DFT results

Q: What does r²SCAN give for CsGaTe₂ in Ama2, no. 40?
A: The cell volume V is 746.8 Å³, the number of atoms in the cell is 16 and the volume per atom is 46.68 Å³.

Q: What does r²SCAN give for Mn₃Pd₃Pt₂ in Cmmm, no. 65?
A: The volume of the unit cell is 236.8 Å³ and the number of atoms in the cell is 16.